DFT results

Ba2N2H (C2/c)
functional: hybrid DFT (HSE06)
remark: without LO-TO splitting
highest Γ-point phonon frequency: 1351 cm⁻¹